First-principles data

vertical CdI<sub>2</sub>/BiOI heterostructure of monolayers
functional: HSE06 with r²SCAN's spin-orbit shift
theoretical energy gap of BiOI: 2.01 eV
theoretical energy gap of CdI<sub>2</sub>: 3.12 eV

vertical W<sub>0.5</sub>Mo<sub>0.5</sub>Se<sub>2</sub>/WTe<sub>2</sub> heterostructure of monolayers
functional: HSE06 with r²SCAN's spin-orbit shift
theoretical energy gap of WTe<sub>2</sub>: 1.139 eV
theoretical energy gap of W0.5Mo0.5Se2: 1.759 eV

WS2 on Mo0.75W0.25Se2
functional: HSE06 with r²SCAN's spin-orbit shift
theoretical energy gap of Mo<sub>0.75</sub>W<sub>0.25</sub>Se<sub>2</sub>: 1.78 eV
theoretical energy gap of WS<sub>2</sub>: 2.04 eV

vertical MoSi<sub>2</sub>N<sub>4</sub>/SnS<sub>2</sub> heterostructure of monolayers
functional: HSE06 with r²SCAN's spin-orbit shift
theoretical energy gap of SnS<sub>2</sub>: 2.457 eV
theoretical energy gap of MoSi<sub>2</sub>N<sub>4</sub>: 2.396 eV